Simulation summary

| Formula | Space group | Method | Result |
|---|---|---|---|
| K3CeF8 | Pm-3m | r2SCAN | states at the Fermi level per eV per atom of its element (Ce 5d) 0.002; states at the Fermi level per eV per atom of its element (Ce 4f) 0.003; states at the Fermi level per eV per atom of its element (F 2p) 1.20 |
| Mn2Pd5Pt5 | C2/m | r2SCAN | states at the Fermi level per eV per atom of its element (Mn 3d) 0.21; states at the Fermi level per eV per atom of its element (Pd 4d) 0.78; states at the Fermi level per eV per atom of its element (Pt 5d) 0.92 |
| LaPt5Si2 | Immm | r2SCAN | states at the Fermi level per eV per atom of its element (La 5d) 0.36; states at the Fermi level per eV per atom of its element (La 4f) 0.062; states at the Fermi level per eV per atom of its element (Pt 5d) 0.33; states at the Fermi level per eV per atom of its element (Si 3p) 0.28 |
| Ti4V2Zn3C3 | C2/c | r2SCAN | states at the Fermi level per eV per atom of its element (Ti 3d) 0.73; states at the Fermi level per eV per atom of its element (V 3d) 0.79; states at the Fermi level per eV per atom of its element (Zn 3d) 0.016; states at the Fermi level per eV per atom of its element (C 2p) 0.056 |